First-principles data

Formula; Symmetry; Theory; Vibrational entropy at 50 K [J/(mol K)]; Vibrational entropy at 100 K [J/(mol K)]; Vibrational entropy at 200 K [J/(mol K)]; Vibrational entropy at 298 K [J/(mol K)]; Vibrational entropy at 600 K [J/(mol K)]; Vibrational entropy at 1000 K [J/(mol K)]; measured
tristrontium tungstate (Sr3WO6); R-3, No. 148; r²SCAN; 18; 63; 155; 229; 383; 506; -
CsGdHgSe3; Cmcm; r2SCAN+rVV10; 58.8; 130.2; 222.6; 280.2; 383.4; 459.6; -
otavite (cadmium carbonate) (CdCO3); R-3c, No. 167; r²SCAN; 9.0; 30.0; 68.0; 97.0; 161.5; 218.0; standard entropy 105.4 J/(mol K) (298 K)
Al2BiS4; P4/nnc, No. 126; r²SCAN; 24.5; 65.8; 140.7; 197.4; 310.1; 396.9; -
BaCdSbF; P4/nmm; r2SCAN+rVV10; 27.6; 70.0; 128.8; 166.4; 234.8; 285.6; -
CrMg3N4; Pmn21, No. 31; r²SCAN; 3.2; 19.2; 67.2; 115.2; 227.2; 322.4; -
diindium pentatelluride(I) (In2Te5); -; r2SCAN+rVV10; 75.6; 161.0; 269.5; 336.7; 457.1; 546.0; -
CaGa4O7; Pmn21; r²SCAN; 26; 78; 175; 256; 433; 577; -
lithium iron nitride (Li3FeN2); Ibam, No. 72; r²SCAN; 1.8; 11.4; 46.8; 84.0; 171.0; 243.6; -
Mg2SiO4; Cmc21; r²SCAN; 2.1; 11.2; 47.6; 87.5; 184.8; 267.4; Mg2SiO4 (forsterite, Pnma): standard entropy 95.2 J/(mol K) (298 K, calorimetry)
C16H6O10Ti2; I4122, No. 98; r2SCAN+rVV10; 37; 102; 245; 374; 717; 1054; -
CrBF5; C2/c, No. 15; r2SCAN+U; 25.9; 62.3; 121.1; 166.6; 266.7; 349.3; -
C9H14AgN5S3; P63/m, No. 176; r2SCAN+rVV10; 61; 154; 301; 416; 701; 986; -
IrIn2O6; P42/mnm, No. 136; r²SCAN; 12.6; 46.8; 118.8; 180.0; 314.1; 423.9; -
RhSbS3; Pnma, No. 62; r²SCAN; 14.0; 42.0; 97.5; 140.0; 222.0; 284.5; -
AlGaZnF6; P312, No. 149; r²SCAN; 33.3; 81.9; 170.1; 238.5; 379.8; 491.4; -
IrBa6P2Br3; C2/m, No. 12; r2SCAN+rVV10; 112; 259; 445; 560; 768; 919; -
hexagonal zinc metatitanate (ZnTiO3); -; r²SCAN; 4.5; 19.5; 57.5; 92.0; 166.5; 227.5; standard entropy 95 J/(mol K) (298 K)
boron triiodide (BI3); P63/m, No. 176; r2SCAN+rVV10; 56.0; 98.8; 150.8; 184.4; 249.2; 298.8; standard entropy 200 J/(mol K)
AlCo2Ta2Sb; I-42d, No. 122; r²SCAN; 10.8; 45.0; 115.2; 166.8; 265.8; 341.4; -
CsPO2F2; Pnma; r²SCAN; 43.2; 87.6; 145.2; 186.0; 271.8; 342.6; -
Ti3Si2; P4/mbm, No. 127; r²SCAN; 2.5; 19.0; 66.0; 105.5; 186.0; 248.0; -
Ru7B3; P63mc, No. 186; r²SCAN; 15; 67; 170; 248; 407; 530; -
GeVO4; I41md, No. 109; r2SCAN+U; 1.8; 12.6; 48.6; 85.2; 170.4; 242.4; -
KAlSiS4; I-4; r2SCAN+rVV10; 23.1; 64.4; 136.5; 192.5; 303.8; 390.6; -
BaCaSe2O8; R-3, No. 148; r²SCAN; 32; 95; 200; 282; 457; 601; -
Sr2Bi2Te5; P-3m1; r2SCAN+rVV10; 87.3; 202.5; 346.5; 433.8; 588.6; 702.9; -
Y6N5; C2/m; r²SCAN; 11; 56; 161; 248; 422; 559; -
hafnium monosulfide (HfS); I41md, No. 109; r²SCAN; 3.6; 14.8; 37.0; 53.8; 86.4; 111.4; -
MoZrScO6; P42nm, No. 102; r2SCAN+U; 8.1; 35.1; 103.5; 164.7; 299.7; 408.6; -
orthorhombic dicalcium stannide (Ca2Sn); -; r²SCAN; 16.2; 46.5; 90.3; 118.8; 170.1; 207.9; -
Ru4Sr4O11; P1, No. 1; r²SCAN; 32; 122; 302; 446; 745; 978; -